Calculated properties

At the r²SCAN level, Mo4GaGeC2 (P-6m2) shows a cell volume (8 atoms) of 106.6 Å³.
At the PBEsol+D3(BJ)-ATM level, ordered Al$_{0.25}$Ga$_{0.75}$N (P$\bar{4}$3m) shows a cell volume (8 atoms) of 87.91 Å³ and a volume per atom of 10.99 Å³.
According to PBEsol, CaCu$_3$Si$_2$ (P6$_3$/mmc) has a cell volume (Z = 2) of 186.1 Å³.
At the MACE-MPA-0 (machine-learned potential) level, Ni$_6$SiS$_2$ (I4mm) shows a cell volume of 222.2 Å³ and a number of formula units Z of 2.
According to r²SCAN0, AlRhF$_6$ (R$\bar{3}$) has a cell volume (hexagonal axes) of 264.9 Å³ and a number of atoms in the cell of 24.
According to r²SCAN, PaOs (Pm-3m) has a cell volume of 40.44 Å³, a number of formula units Z of 1 and a volume per atom of 20.22 Å³.
At the PBE+D3(BJ) level, ordered WS$_{1.75}$Se$_{0.25}$ (Pm) shows a cell volume of 212.5 Å³ and a number of atoms in the cell of 12.
According to PBE, MgInAlO4 (R3m) has a cell volume (hexagonal axes, Z = 3) of 241.9 Å³ and a volume per atom of 11.52 Å³.
According to BEEF-vdW, BiBr6Cs2Na (Fm-3m) has a cell volume (Z = 4) of 1611 Å³.
At the r²SCAN+rVV10 level, GeSb$_2$Te$_4$ (GST124) (R3m) shows a cell volume (hexagonal axes, 21 atoms) of 663.9 Å³ and a volume per atom of 31.62 Å³.
At the PET-OMat-S (machine-learned potential) level, LaCoCd$_5$ (P4/mmm) shows a cell volume of 168.2 Å³, a number of formula units Z of 1 and a volume per atom of 24.02 Å³.
At the r²SCAN level, HgPd$_4$Te$_3$ (Imm2) shows a cell volume (16 atoms) of 339.5 Å³.
At the r²SCAN level, Hg$_2$Sn$_2$S$_3$Te (Cm) shows a cell volume of 429.8 Å³, a number of formula units Z of 2 and a volume per atom of 26.87 Å³.
According to HSE06, Pb$_4$ZnS$_2$Te$_3$ (R3m) has a cell volume (hexagonal axes, Z = 3) of 1138 Å³.
At the MACE-MPA-0 (machine-learned potential) level, CaInAlGe$_2$ (P3m1) shows a cell volume (5 atoms) of 119.1 Å³.
According to HSE06, ordered MgTe$_{0.75}$S$_{0.25}$ (Cm) has a cell volume (16 atoms) of 489.8 Å³.
At the r²SCAN level, Mg8ZnN6 (Fmmm) shows a cell volume of 982.2 Å³ and a number of formula units Z of 4.
At the r²SCAN level, hübnerite (manganese tungstate) shows a cell volume of 137.2 Å³ and a number of atoms in the cell of 12.
According to PET-OMat-S (machine-learned potential), LiNCO (R3m) has a cell volume (hexagonal axes, 12 atoms) of 134.3 Å³.
At the r²SCAN level, TiP (titanium phosphide) (Fm$\bar{3}$m) shows a cell volume of 123.8 Å³ and a number of atoms in the cell of 8.
At the r²SCAN level, BaGeC (R-3m) shows a cell volume (hexagonal axes, Z = 6) of 464.6 Å³.
At the HSE06+D3(BJ) level, In$_3$N$_2$ (C2/m) shows a cell volume (10 atoms) of 145.7 Å³.
According to r²SCAN, ilmenite-type sodium manganese trichloride has a cell volume (hexagonal axes, Z = 6) of 696.0 Å³.
At the PBEsol level, Pb3SeTe2 (P-3m1) shows a cell volume (Z = 1) of 190.1 Å³.